Calculated properties

Q: What does r²SCAN give for Ca₃Ni₂As₃ (Cmcm)?
A: The volume-specific absorption cross-section σ_abs/V of a small sphere in H₂O (400–700 nm) is 16 μm²/μm³ and the volume-specific absorption cross-section σ_abs/V of a small sphere in H₂O (700–1350 nm) is 11 μm²/μm³.

Q: What does r²SCAN give for L12 Cu₃Zn?
A: The volume-specific absorption cross-section σ_abs/V of a small sphere in H₂O (400–700 nm) is 29 μm²/μm³ and the volume-specific absorption cross-section σ_abs/V of a small sphere in H₂O (700–1350 nm) is 0.70 μm²/μm³.